Computed values

Compound  Symmetry  Theory  Optical dielectric constant (real part, 633 nm)  Absorptive part ε<sub>2</sub> of the complex permittivity for 633 nm light
intermetallic WRuIr<sub>2</sub>  Cmcm, no. 63  r²SCAN  18  34
Y2Rh5B4  Fmmm  r²SCAN  -1.0  21
intermetallic MgGa<sub>5</sub>Al  P4/mmm, no. 123  r²SCAN  -41  37
Y2InAlC  P4/mmm  r²SCAN  -0.51  25
Lu<sub>2</sub>AlSi<sub>2</sub> (lutetium aluminum silicide)  Immm, no. 71  r²SCAN  6.0  21
VFe6Co  P4/mmm  r²SCAN  1.7  29
intermetallic YRhPt  Imma, no. 74  r²SCAN  -2.1  28
Ir2GeSi  Pmn21  r²SCAN  9.4  9.2
ScCu6Zn6  Immm  r²SCAN  -16  13
CuSbTe  P2<sub>1</sub>3, no. 198  r²SCAN  0.80  23
intermetallic CaLaPdPt  F-43m, no. 216  r²SCAN  1.5  15
intermetallic SrGa<sub>2</sub>Al  Pnma, no. 62  r²SCAN  10  22